DFT results

r2SCAN predicts that a dilute Si solute in V3Au2 [I4/mmm] (remark: it replaces V; with a chemical potential of -0.09 eV for the replaced atom) has an E_sol relative to the pure solute element of -0.78 eV.
r2SCAN predicts that an isolated Te solute atom in TiPt₈ [I4/mmm] (remark: it replaces Ti; with a chemical potential of -4.39 eV for the replaced atom) has an E_sol relative to the pure solute element of 0.49 eV.
r2SCAN predicts that an isolated S solute atom in TiCoSi [Pnma] (remark: it replaces Si; with a chemical potential of -1.37 eV for the replaced atom) has an E_sol relative to the pure solute element of -1.93 eV.
r2SCAN gives a dilute Cu solute in La5Ru3Al2 [I213] (remark: it replaces Al; with a chemical potential of -1.09 eV for the replaced atom) an E_sol relative to the pure solute element of -0.08 eV.
r²SCAN+rVV10 predicts that an isolated Mg solute atom in pyrite-type PtBi₂ (remark: it replaces Bi; with a chemical potential of -0.26 eV for the replaced atom) has an E_sol relative to the pure solute element of 0.03 eV.
r2SCAN gives an isolated P solute atom in LaMnSi₂ [Cmcm] (remark: it replaces Si; with a chemical potential of -0.33 eV for the replaced atom) an E_sol relative to the pure solute element of -1.04 eV.
r2SCAN predicts that an isolated Co solute atom in Zr₆RhTe₂ [P6̄2m] (remark: it replaces Rh; with a chemical potential of -2.0 eV for the replaced atom) has an E_sol relative to the pure solute element of -0.90 eV.
r2SCAN predicts that an isolated S solute atom in MnPt [P4/mmm] (remark: it replaces Pt; with a chemical potential of -1.32 eV for the replaced atom) has an E_sol relative to the pure solute element of 1.64 eV.